DFT results

GaFe9Ge2 in P6_3/mmc was studied in r²SCAN, where its volume of the unit cell equals 293.8 Å³ and its number of formula units Z equals 2.

Ga3InPSb3 in Amm2 was studied in PBEsol, where its volume of the unit cell (16 atoms) equals 443.1 Å³.

CoIrRu in Pmm2 was studied in r²SCAN, where its volume of the unit cell equals 78.42 Å³, its number of atoms in the cell equals 6 and its volume per atom equals 13.07 Å³.

LuAgTe2 in R-3m was studied in r2SCAN+rVV10, where its volume of the unit cell (hexagonal axes, 12 atoms) equals 334.2 Å³.

Na2CaSiSTe3 in Cm was studied in r²SCAN, where its volume of the unit cell equals 459.6 Å³, its number of atoms in the cell equals 16 and its volume per atom equals 28.73 Å³.

Within r²SCAN, Mg35P in P-6m2 is found to have a volume of the unit cell (36 atoms) of 793.8 Å³.

Bi4I3Br in Cm was studied in MACE-MPA-0+D3(BJ) (machine-learned potential), where its volume of the unit cell equals 624.6 Å³ and its number of formula units Z equals 2.

Within r2SCAN+U, NpRbF5 in C2/c is found to have a volume of the unit cell of 685.4 Å³ and a number of formula units Z of 4.

Ca2PoBr2 in R-3m was studied in rev-vdW-DF2, where its volume of the unit cell (hexagonal axes, 15 atoms) equals 499.1 Å³.

Within optB88-vdW, AgPdBr6 in C2/m is found to have a volume of the unit cell (16 atoms) of 434.9 Å³.

AlGa7N3As5 in Cm was studied in MACE-MPA-0 (machine-learned potential), where its volume of the unit cell equals 598.9 Å³, its number of atoms in the cell equals 32 and its volume per atom equals 18.72 Å³.

Th4N2Bi2SO in C222 was studied in r²SCAN, where its volume of the unit cell (Z = 2) equals 469.8 Å³.

Within r²SCAN, Bi2Pt7RhSb2 in I4/mmm is found to have a volume of the unit cell of 499.7 Å³, a number of atoms in the cell of 24 and a volume per atom of 20.82 Å³.

Within r²SCAN, zinc-blende magnesium telluride is found to have a volume of the unit cell (8 atoms) of 270.5 Å³.

Within r²SCAN, Ho3ScBe4Si4 in P-3m1 is found to have a volume of the unit cell of 199.6 Å³, a number of formula units Z of 1 and a volume per atom of 16.63 Å³.

Within PBEsol, Al2Cr in P6/mmm is found to have a volume of the unit cell of 40.45 Å³ and a number of formula units Z of 1.